RhNi5Cr2 [Immm, #71] | DFT-r2SCAN | avg. Bader charge (Cr) 0.71 e | avg. Bader charge (Ni) -0.19 e | avg. Bader charge (Rh) -0.47 e
Pt4IrMg5 [P4/mmm, #123] | DFT-r2SCAN | avg. Bader charge (Mg) 1.63 e | avg. Bader charge (Ir) -1.73 e | avg. Bader charge (Pt) -1.60 e